Calculated properties

- BiInS (space group Pnma): r2SCAN+rVV10 electron density of states mass 0.23 m_e, effective density of conduction states at 300 K 2.8e+18 per cm³, distance to the next conduction band 0.71 eV, hole mass 0.34 m_e, hole density of states mass 1.5 m_e, effective density of valence states at 300 K 4.8e+19 per cm³
- Ga2Al4Sb3As3 (space group I-42d): HSE06 calculated band gap 1.7 eV
- VSe2F5 (space group P-1): r2SCAN+U+rVV10 elastic constant (C11) 233 GPa, elastic constant (C12) 22.9 GPa, elastic constant (C13) 12.9 GPa, elastic constant (C22) 34.0 GPa, elastic constant (C23) 19.5 GPa, elastic constant (C33) 46.5 GPa
- PbAl2Sb2O7 (space group R32): HSE06 calculated band gap 3.8 eV
- rutile MgF2 (space group P42/mnm): r²SCAN bulk over shear modulus 1.90, longitudinal sound speed 7.49 km/s, transverse sound speed 4.16 km/s, mean sound speed 4.64 km/s, Debye temperature 624 K, minimum lattice thermal conductivity 1.8 W/(m K) [experiment: longitudinal speed of sound 7.4 km/s (rutile, polycrystal), transverse speed of sound 4.14 km/s (rutile, polycrystal), Debye temperature 535 K (tetragonal, single crystal)]
- Al3NP2 (space group P3m1): WC volume 17 Å³ per atom
- Li3MoO4 (space group P-1): DD-RSH-CAM with spin-orbit coupling calculated band gap 2.9 eV
- CsYP2S7 (space group P21/c): r2SCAN+rVV10 mean Bader charge (Cs) 0.84 e, mean Bader charge (Y) 2.05 e, mean Bader charge (P) 1.65 e, mean Bader charge (S) -0.88 e
- Na2Tm2US6 (space group C2/m): r²SCAN nearest neighbours (Tm–S) 2.69 Å, nearest neighbours (U–S) 2.69 Å, nearest neighbours (Na–S) 2.91 Å
- Sc4GeTe3 (space group Cmmm): PBEsol + spin-orbit coupling plasma energy 3.4 eV, root mean square Fermi speed 0.46 ×10⁶ m/s, coupling weighted logarithmic mean phonon energy 16 meV, coupling weighted root mean square phonon energy 20 meV, lambda times mean square phonon energy 110 meV², phonon energy below which half of lambda lies 21 meV
- VSe2 (space group R3m): LDA volume 19 Å³ per atom
- Sc2MgZn16 (space group R3m): r²SCAN reflectance (450 nm) 65 %, reflectance (550 nm) 60 %, reflectance (633 nm) 58 %, reflectance (650 nm) 58 %
- Ir4Sb3AsTe4 (space group Cm): MACE-MPA-0 (machine-learned potential) volume 23 Å³ per atom
- FeCo2B (space group Pnma), (100) surface, ending in Fe over B: r²SCAN moment within spheres of topmost atoms (Fe) 3.04 μB, moment within spheres of topmost atoms (Co) 1.82 μB
- SrPdSi (space group P213): r2SCAN+DMFT at 600 K with a fixed double counting, paramagnetic paramagnet's gap by DMFT 0.0 eV, mass enhancement by DMFT 1.00, electronic heat capacity coefficient γ by DMFT, per formula unit 1.4 mJ/(mol K²), largest instantaneous local moment along one axis by DMFT 0.63 μB, paramagnet's largest lasting local moment along one axis by DMFT 0.01 μB
- Ag2HgGeTe2Se2(110) (space group C2), top layer half a layer of Hg, then Se, from the bulk band edges: HSE06 surface electron affinity 4.7 eV